Computed values

With GGA-PBEsol, we obtain for In4PAs3 (Pmm2) a unit-cell volume of 220.3 Å³ and a number of formula units Z of 1.

With PET-OMAD-S (machine-learned potential), we obtain for B4Sb3P (P-43m, #215) a cell volume (8 atoms) of 128.0 Å³.

Calculations on Rb2ZrTe2Se (Cmc21, #36) with r²SCAN yield a unit cell volume of 991.2 Å³ and a number of formula units Z of 4.

Calculations on HfTe (P4/nmm) with r2SCAN+D3 yield a unit cell volume of 98.44 Å³ and a number of formula units Z of 2.

Calculations on zirconium orthogermanate (I-4m2, #119) with PET-OMat-S+D3(BJ) (machine-learned potential) yield a volume of the unit cell of 151.5 Å³ and a number of formula units Z of 2.

With r²SCAN, we obtain for Si2B3O6N (R32, #155) a unit cell volume (hexagonal axes, Z = 3) of 402.1 Å³.

Calculations on wurtzite SiGe (P63mc, #186) with GGA-PBE yield a volume of the conventional unit cell of 88.36 Å³ and a number of formula units Z of 2.

Calculations on W3V (Cmmm, #65) with r²SCAN yield a unit cell volume of 122.1 Å³ and a number of atoms in the cell of 8.

Calculations on HfTiN2Se (C2/m, #12) with PET-OMat-S (machine-learned potential) yield a unit-cell volume (Z = 4) of 283.5 Å³.

With r²SCAN, we obtain for ordered Sc0.75Al0.25N (I4/mmm, #139) a volume of the conventional unit cell (16 atoms) of 172.4 Å³.

Calculations on Mo6C5 (C2/m, #12) with PET-OMat-S (machine-learned potential) yield a unit cell volume of 250.2 Å³ and a number of formula units Z of 2.

Calculations on ordered W0.25Mo1.75N3 (P1, #1) with r²SCAN yield a unit-cell volume of 199.8 Å³, a number of atoms in the cell of 20 and a volume per atom of 9.990 Å³.

With TM, we obtain for purple plague (gold dialuminide) a unit cell volume of 214.6 Å³ and a number of formula units Z of 4.

Calculations on MnAl(HPO4)2(OH)·6H2O (P-1) with r2SCAN+U+rVV10 yield a unit cell volume (68 atoms) of 574.6 Å³.

With r²SCAN, we obtain for Cs8Mg3Sn(SeO4)8·24H2O (P-1, #2) a unit-cell volume (Z = 1) of 1567 Å³ and a volume per atom of 12.64 Å³.

Calculations on potassium hexafluorotantalate(V) (Fm-3m, #225) with GGA-PBEsol yield a conventional cell volume (Z = 4) of 749.6 Å³.

Calculations on yavapaiite-type BaSnP2O8 with GGA-PBEsol yield a cell volume V of 338.9 Å³, a number of formula units Z of 2 and a volume per atom of 14.12 Å³.

Calculations on Cd3Hg2S3Te2 (I-4m2) with PET-OMAD-S (machine-learned potential) yield a volume of the conventional unit cell of 569.5 Å³ and a number of atoms in the cell of 20.

Calculations on Ga3AlPAs3 (Pmm2, #25) with GFN1-xTB (tight binding) yield a cell volume V of 184.5 Å³ and a number of formula units Z of 1.

Calculations on VCo3Be2 (Pmma) with r²SCAN yield a unit cell volume (12 atoms) of 116.2 Å³.

Calculations on Zn2SeTe (R3m, #160) with GGA-PBEsol yield a volume of the conventional unit cell (hexagonal axes) of 301.3 Å³, a number of formula units Z of 3 and a volume per atom of 25.11 Å³.

Calculations on H4MnO2Cl2 (C2/m, #12) with PET-OMat-S (machine-learned potential) (remark: doubtful: it relaxed to a cell whose proportions differ from the given one's by over 8%) yield a unit cell volume (Z = 2) of 265.8 Å³ and a volume per atom of 14.77 Å³.

Calculations on AgPa(BO3)2 (R-3, #148) with r2SCANh yield a conventional cell volume (hexagonal axes) of 377.7 Å³ and a number of atoms in the cell of 30.

With rev-vdW-DF2, we obtain for NbSn2SSe5 (P3m1, #156) a volume of the unit cell (9 atoms) of 217.1 Å³.